DFT results

formula & symmetry & system & functional & remark & result \\
\hline
LiCaP & Pnma & - & DFT-PBE & - & formation enthalpy -1.06 eV per atom \\
In2NP & P3m1 & - & DFT-PBEsol & without LO-TO splitting & highest phonon wavenumber at q = 0 (without LO–TO splitting) 486 cm-1 \\
silicon (dopant: boron, concentration: 10^19.4 atoms/cm³, growth temperature: 1200 °C) & - & - & HSE with exchange set by host (25% Si, 33% Ge) & - & log10 of the hole concentration in cm⁻³ 19.40; log10 concentration at the solubility limit (at./cm³) 19.68; dopant supersaturation -0.131 eV \\
Na8Li25F33 & I4/mmm & - & r2SCAN+rVV10 & - & modulus of elasticity in shear 49 GPa; E-modulus 118 GPa \\
SrCdBi & P-6m2 & - & DFT-r2SCAN & - & formation enthalpy -0.54 eV per atom \\
Bi2O2S (bismuth oxysulphide) & Pnnm & - & an optimally tuned hybrid (PBE-based) & - & tuned short-range Fock exchange fraction α 19.9 %; spread Ω of the Wannier function used in the optimal tuning 3.31 Å² \\
ScZr2NbC4 & I4/mmm & - & DFT-r2SCAN & - & line resistivity at 8 nm linewidth and 300 K (square cross-section, r2SCAN) 56.4 μΩ cm \\
FeAl2O4 (ferrous aluminate) & Fd-3m & - & DFT-r2SCAN & - & maximum magnetic moment on an individual atom 3.24 μB; μ_0M 0.00 T; energy change from FM to the most stable non-FM ordering -25 meV per magnetic atom \\
BiScSeTe2 & - & ultrathin sheet, uniaxially strained by +2.4% along a shortest lattice vector & HSEsol & - & calculated band gap 1.26 eV \\
NbH3As2O9 & Cc & - & DFT-r2SCAN & - & average volume per atom 11.7 Å³ per atom \\
L10 PdZn & - & - & r2SCAN+rVV10 & - & formation enthalpy -0.60 eV per atom \\
CaNiGeH & P4/nmm & wavelength: 633, thickness: 10 & DFT-PBEsol & - & lowest principal plasma energy 1.93 eV; reflectance R at λ = 633 nm 50 %; Q_LSP (−ε′/ε″) at 633 nm 0.24; CIELAB lightness 69; a* value 9; CIE 1976 colour parameter b* 4 \\
YScS2 & P-6m2 & - & DFT-r2SCAN & - & mass per unit volume 4.20 g/cm³; energy above the lowest-energy combination of other phases 22 meV/atom; total DOS at the Fermi energy 0.31 per eV per atom \\
SnPtS2Se2 & P2/m & ultrathin sheet, 3L & DFT (LDA) & - & cleavage energy 0.27 J/m2 \\
KVMoO6 & Cm & - & r2SCAN+rVV10 & - & average volume per atom 14.2 Å³ per atom \\
InP (indium monophosphide) & - & +1.2% uniaxial strain parallel to [111] & Vashishta (force field) & - & E_strain 1.084 meV/atom; stress along the uniaxial loading direction (positive for tension) 1.155 GPa \\